DFT results

Crystal & Space group & Theory & Result \\
\hline
KLiCrCl6 & C2 & r²SCAN+U+rVV10 & mean K Bader volume 21.6 Å3; mean Li Bader volume 3.4 Å3; mean Cr Bader volume 8.5 Å3; mean Cl Bader volume 31.2 Å3 \\
Ag3Au2Ga3 & Cmcm & r²SCAN & real dielectric function ε1(633 nm) -20; absorptive part ε2 of the complex permittivity for 633 nm light 22 \\